rev-vdW-DF2 gives NbPt2SSe5 [Cm, no. 8] a volume of the unit cell of 385.2 Å³ and a number of formula units Z of 2. r2SCAN predicts that Au3Mg2Zn4 [C2/m, no. 12] has a unit cell volume (Z = 2) of 286.2 Å³ and a volume per atom of 15.90 Å³. r2SCAN gives SrFe4B4 [P42/n] a volume of the unit cell of 198.9 Å³, a number of formula units Z of 2 and a volume per atom of 11.05 Å³. r2SCAN gives Al6B4Cu2O17 [Cm, no. 8] a cell volume V (58 atoms) of 634.5 Å³. HSE06 predicts that cadmium monosulfide [Cm, no. 8] has a conventional cell volume of 408.8 Å³, a number of atoms in the cell of 16 and a volume per atom of 25.55 Å³. r2SCAN+SOC gives In2MgSSeTe2 [P1, no. 1] a unit-cell volume of 222.5 Å³ and a number of atoms in the cell of 7. r2SCAN predicts that Co2Ta2Zn [P4/mbm, no. 127] has a cell volume of 142.1 Å³, a number of formula units Z of 2 and a volume per atom of 14.21 Å³. PET-OMAD-S (machine-learned potential) gives molybdic anhydride [R-3m, no. 166] a volume of the unit cell (hexagonal axes) of 163.4 Å³, a number of atoms in the cell of 12 and a volume per atom of 13.62 Å³. rVV10 predicts that STe5Zr3 [P3m1, no. 156] has a unit cell volume of 269.8 Å³ and a number of atoms in the cell of 9. PET-OMAD-S (machine-learned potential) predicts that SnCdSe2 [R3m] has a unit cell volume (hexagonal axes) of 341.1 Å³ and a number of atoms in the cell of 12. PBEsol gives Al7AsInSb7 [Cm, no. 8] a conventional cell volume of 930.1 Å³ and a number of formula units Z of 2. r2SCAN gives Ni2SiY [P63/mmc, no. 194] a unit cell volume of 126.0 Å³ and a number of atoms in the cell of 8. SevenNet-0 (machine-learned potential) gives FeMnO3 [R3c, no. 161] (remark: not the ground state) a unit cell volume (hexagonal axes, 30 atoms) of 319.2 Å³. r2SCAN+rVV10 predicts that ClI3Th [C2/m, no. 12] has a volume of the conventional unit cell of 840.8 Å³ and a number of atoms in the cell of 20. SCAN+rVV10 predicts that I6Pb2Zn [P-31m, no. 162] has a cell volume V of 358.7 Å³ and a number of atoms in the cell of 9. revPBE+D3 gives Dy4GaS9Sb [Aea2, no. 41] a unit cell volume of 2496 Å³ and a number of atoms in the cell of 120. PBE+U gives As2Mn3NiO9 [C2, no. 5] a cell volume (60 atoms) of 788.4 Å³. r2SCAN predicts that CuOTeY [P4/nmm, no. 129] has a volume of the conventional unit cell (8 atoms) of 149.0 Å³. r2SCAN predicts that cubic Laves phase SrPd2 [Fd-3m] has a cell volume of 485.0 Å³ and a number of atoms in the cell of 24. r2SCAN gives InP4Y3 [Pm-3m, no. 221] a unit cell volume of 181.7 Å³ and a number of atoms in the cell of 8. PBE gives PbSi [P63mc, no. 186] a volume of the conventional unit cell (4 atoms) of 123.8 Å³. r2SCAN predicts that Nd2Zn5Ge4 [Amm2] has a unit cell volume of 420.6 Å³ and a number of formula units Z of 2. PBE0 gives caesium hexafluorobismuthate [R-3, no. 148] a conventional cell volume (hexagonal axes) of 742.6 Å³ and a number of formula units Z of 3. Stillinger-Weber (force field) predicts that S2SeTeZn4 [Pm, no. 6] has a unit cell volume of 183.2 Å³ and a number of atoms in the cell of 8.